Simulation summary

Formula	Symmetry	Case	Method	Remark	Result
TmAgSi	#189	electron carriers	r2SCAN+SOC	The undoped crystal's own electrons and holes change the coefficient by 10 μV/K or more up to 10²⁰ per cm³ at 300 K, up to 10²¹ at 600 K and up to 10²¹ at 900 K, and the second set's often at heavier doping and lower temperature too. Those values hang on the overlap, and on giving electrons and holes the same relaxation time. r2SCAN can close a real gap. In the DFT code and without spin-orbit coupling, HSE06 gives these bands no gap	S (600 K, doping 1e+18 cm⁻³) -15 uV/K; S (600 K, doping 1e+19 cm⁻³) -15 uV/K; S (600 K, doping 1e+20 cm⁻³) -18 uV/K; S (600 K, doping 1e+21 cm⁻³) -27 uV/K
STAS (Sr3Al3TaSi2O14)	-	-	r2SCAN shifted to the HSE06 gap	-	photon energy hν at the 1 per micron onset of direct absorption 6.46 eV; calculated E_onset − E_g 0.05 eV; photon energy hν at the 10 per micron onset of direct absorption 6.47 eV; direct optical absorption coefficient α at λ = 589 nm 0.00 per μm; limiting efficiency of a 0.5-micrometre-thick solar cell based on the direct absorption spectrum 0.0 %
perovskite SrCeO3	-	positive charge carriers (holes)	HSE06+SOC	-	S (300 K, doping 1e+18 cm⁻³) 688 uV/K; S (300 K, doping 1e+19 cm⁻³) 490 uV/K; S (300 K, doping 1e+20 cm⁻³) 300 uV/K; S (300 K, doping 1e+21 cm⁻³) 135 uV/K
Ge3Ga3Sb3SeS2	P31m	-	r2SCAN+D3(BJ)-ATM	doubtful	direction-averaged optical dielectric constant 9.914; n_∞ (orientational average) 3.149
Sc2SiSe	#123	-	DFT-HSE06	-	D(E) averaged from about 0.2 eV below to about 0.2 eV above E_F 0.169 states/eV per atom; mean magnitude of the group velocity on the Fermi surface 5.811 10⁵ m/s
half-Heusler TiNiPb	-	-	DFT-r2SCAN	-	CBM effective mass 0.79 m_0
delta-AuSn	-	palladium-for-gold substitution (Pd(Au)), 1 of 16 replaced	SG4	-	D(E) averaged from about 0.4 eV below to about 0.4 eV above E_F 0.344 states/eV per atom
La4PtIn12	Im-3m	-	DFT-r2SCAN	-	N(E_F) 0.24 per eV per atom
CeZr2N4	#166	-	DFT-r2SCAN	-	CBM effective mass 13.00 m_0
La4Sn2Sb	#122	-	DFT-r2SCAN	-	⟨q_Bader⟩(La) 1.36 e; ⟨q_Bader⟩(Sn) -1.84 e; ⟨q_Bader⟩(Sb) -1.74 e
Ca3AsCl3	#221	arsenic vacancy (V(As))	r2SCAN+rVV10 with HSE06 band edges	further charges may be stable	zero-phonon line for electron capture in charge state +2 2.24 eV; lattice relaxation energy for electron capture by the +2 charge state 0.45 eV; average phonon energy for electron capture in charge state +2 29 meV; lower-bound estimate of the Huang–Rhys parameter S for electron trapping in charge state +2 15.4; classical nonradiative multiphonon (NMP) barrier for electron capture in charge state +2 1.79 eV; PL peak position for radiative electron capture by the +2 charge state 1.79 eV
tetragonal Ba3SiO5(112) on a cubic Xe(110) substrate	-	-	r2SCAN+rVV10	-	work of separation (WoS) 0.23 J/m2; minimum interfacial distance 3.43 Å; interface dipole -0.32 eV
ZrRhPdAl	I-4m2	-	DFT-r2SCAN	-	cell volume per atom 16 Å^3/atom
Ca2CuO3	#71	+1% equibiaxial strain in (100)	DFT-HSE06	-	lowest optical phonon frequency at Γ (imaginary shown as negative) 158.3 cm^-1
Mo2CoNiSi2	R3m	(11-20) surface, 3.9 Å film	DFT-PBEsol	-	specific surface energy 2.2 J/m2
GaNbO4	C2/m	interstitial Ga	r2SCAN with HSE06 band edges	further charges may be stable	no-phonon line energy for hole trapping by the defect in charge state -1 4.40 eV; relaxation energy E_rel (hole capture, initial charge -1) 0.60 eV; mean phonon energy E_ph for capture of a hole by the -1 charge state 56 meV; Huang–Rhys factor (lower bound) for hole capture in the -1 charge state 10.6; classical barrier height E_b for nonradiative h⁺ capture at q = -1 6.06 eV; PL band maximum ħω_max for radiative capture of a VBM hole in charge state -1 3.81 eV
orthorhombic Mo2C(101) contact to hexagonal MoTe2(0001)	-	-	r2SCAN+rVV10 with HSE06 band edges	this method failed a lab check: a barrier's change between two metals on one substrate	electron Schottky barrier 0.315 eV; hole Schottky barrier 0.894 eV
YRhC2	#38	-	DFT-r2SCAN	-	bulk modulus B 162 GPa
Ru(NH3)2(NO)Cl3	#14	-	r2SCAN+rVV10 shifted to the HSE06 gap	-	long-wavelength index of refraction 1.95; optical dielectric constant 3.78; index of refraction at 589 nm 2.02; birefringence in the long-wavelength limit 0.256; optical anisotropy Δn (589 nm) 0.306; constringence 18
cubic CaSe(100) on an orthorhombic Ag2SO4(001) substrate	-	-	r2SCAN+rVV10	-	work of separation (WoS) 0.97 J/m2; minimum interfacial distance 2.28 Å; interface dipole -1.40 eV
Y2Co2Ru	#15	-	DFT-r2SCAN	-	principal component of the electric field gradient at the yttrium site 6.46 ×10²¹ V/m²; Y quadrupolar asymmetry parameter η_Q 0.69; principal component of the electric field gradient at the cobalt site 2.42 ×10²¹ V/m²; Co quadrupolar asymmetry parameter η_Q 0.83; magnitude of C_Q(Co) 24.5 MHz; highest NQR transition frequency for Co 4.87 MHz
WOF4	I4	-	r2SCAN+rVV10	-	lowest optical phonon frequency at Γ (imaginary shown as negative) 114.7 cm^-1
GaB3As2BiSb	Cm	-	DFT-PBEsol	-	lowest optical phonon frequency at Γ (imaginary shown as negative) 42.73 cm^-1
BiIrO3	#15	spin polarization neglected	r2SCAN+rVV10	-	ρ_calc 10.98 g/cm3; cohesive energy per atom 4.76 eV atom⁻¹; density of states at the Fermi level 0.309 per eV per atom
Zr4N3	C2/m	-	DFT-r2SCAN	-	absorption cross section per unit volume of a small sphere in water from 400 to 700 nm 20 μm²/μm³; absorption cross section per unit volume of a small sphere in water from 700 to 1350 nm 5.9 μm²/μm³
Ag2BeSiS4	I-4	-	r2SCAN+rVV10	-	static k value 8
Na4BaSb2	#166	-	DFT-PBEsol	-	lowest optical phonon frequency at Γ (imaginary shown as negative) 58.49 cm^-1
Nb4Ru5Al	P4/mmm	-	DFT-r2SCAN	-	maximum ρλ over the transport axes 41.7 ×10⁻¹⁶ Ω m²; transport spin polarization P_t -5 %
Rb2TbBiSe4	#10	-	r2SCAN+rVV10	-	electron effective mass along [010] 0.19 m_0; effective electron mass at 6° to the a* axis 0.46 m_0; electron effective mass at 6° from the c axis 1.4 m_0
low clinoenstatite MgSiO3	-	-	DFT-r2SCAN	-	average atomic basin volume of magnesium from Bader analysis 4.7 Å3; average atomic basin volume of silicon from Bader analysis 2.8 Å3; average atomic basin volume of oxygen from Bader analysis 14.8 Å3
anatase TiO2	#141	electron carriers	HSE06+SOC	-	S (900 K, doping 1e+18 cm⁻³) -622 uV/K; S (900 K, doping 1e+19 cm⁻³) -424 uV/K; S (900 K, doping 1e+20 cm⁻³) -233 uV/K; S (900 K, doping 1e+21 cm⁻³) -83 uV/K
MgCd2ZnO4	#74	fluorine-for-oxygen substitution (F(O)), 8h site at (0, 0.02, 0.26), under the most favorable growth conditions for the defect	r2SCAN with HSE06 band edges	further charges may be stable	formation energy with the Fermi level at midgap -0.59 eV